Compound	Space group	Theory	Volume [Å³ per atom]
ordered In0.25Al0.5Ga0.25As0.5P0.5	No. 25	OFR2	22.6